{"compound": "Ba2CaBi2", "space_group": "Cmc21, #36", "system": "Bi-site C (C_Bi), position 4a, x/a = 0, y/b = 0.18, z/c = 0.74", "method": "HSE06", "trap level Et − Ev (0/−1) [eV]": 0.90, "trap depth Ec − Et (0/−1) [eV]": 0.47}
{"compound": "Zr4PtCu", "space_group": "P4/mmm", "system": "(110) surface, 9.3 Å film", "method": "r2SCAN", "surface energy σ [J/m2]": 1.80}
{"compound": "TiAu4", "space_group": "I4/m", "method": "optPBE-vdW", "volume [Å^3/atom]": 17.6}
{"compound": "L12 VPd3", "system": "(001) in-plane biaxial strain of -0.5%", "method": "PBEsol", "density of states within about 0.2 eV of the Fermi energy [states/eV per atom]": 1.159, "spin polarisation in the vicinity of the Fermi level [%]": 88.57, "largest local spin magnetic moment μ_spin [μB]": 1.266, "E_strained − E_unstrained [meV/atom]": 0.752, "mean in-plane stress σ∥ (positive = tensile) [GPa]": -1.454}
{"compound": "GaTiVO6", "space_group": "P42nm", "method": "r2SCAN shifted to the HSE06 gap", "calculated onset–gap separation (E_onset − E_gap) [eV]": 0.46, "direct absorption onset at α = 10 μm⁻¹ [eV]": 3.11, "direct-transition absorption coefficient α(589 nm) [per μm]": 0.00, "η_max of an ideal 0.5 μm thick solar cell (direct transitions only) [%]": 6.4}
{"compound": "Y2In3Ga2", "space_group": "Cmmm, #65", "method": "r2SCAN", "nearest-neighbour spacing d(Ga–Ga) [Å]": 2.46, "closest In–Ga contact distance [Å]": 2.69, "nearest-neighbour spacing d(In–In) [Å]": 2.94, "closest Y–Ga contact distance [Å]": 3.06}
{"compound": "YBi(BO3)2", "space_group": "R-3, #148", "system": "valence-band holes", "method": "r2SCAN+SOC", "max. power factor/τ (T = 300 K) [×10¹⁰ W/(m K² s)]": 28, "max. power factor/τ (T = 600 K) [×10¹⁰ W/(m K² s)]": 43, "max. power factor/τ (T = 900 K) [×10¹⁰ W/(m K² s)]": 45}
{"compound": "KCoO2", "space_group": "P4/nmm, #129", "system": "under biaxial strain of +2% in the (001) plane, other dimensions fixed", "method": "B3LYP", "remark": "not the ground state", "lowest optical-branch frequency at the BZ center (negative for an imaginary mode) [1/cm]": 100.6}